Computed values

LiSbTe₃O₁₂ (P2, monoclinic) by r2SCAN meta-GGA => volume of the unit cell 209.9 Å³, number of atoms in the cell 17, volume per atom 12.35 Å³
AlZn₂YMg (I4̄m2, tetragonal) by r2SCAN+SOC => volume of the unit cell 194.5 Å³, number of atoms in the cell 10